Within r2SCAN+rVV10 with HSE06 band edges, Al_Mg in MgZnSe2 [Pna21, no. 33] (in the growth that favours it most) is found to have a formation energy at the VBM for charge state +1 of -1.81 eV, a formation energy at the VBM for charge state 0 of 1.27 eV and a formation energy at the VBM for charge state -1 of 4.76 eV.

Within r2SCAN, CoSb3 [Im-3] is found to have a principal EFG component V_zz at the Co site of -1.75 ×10²¹ V/m², a cobalt electric field gradient (EFG) asymmetry parameter of 0.00, a magnitude of C_Q(Co) of 17.8 MHz, a highest-frequency Co NQR line of 3.81 MHz, a principal EFG component V_zz at the Sb site of -17.2 ×10²¹ V/m² and an antimony electric field gradient (EFG) asymmetry parameter of 0.64.

Within HSE06, Mg2MnPuO6 [R3] is found to have a computed E_g of 2.53 eV.

SrSbF [P21/m, no. 11] was studied in r2SCAN+rVV10, where its Im ε_inter at ħω = 3 eV equals 2.6 and its Im ε_inter at ħω = 5 eV equals 5.4.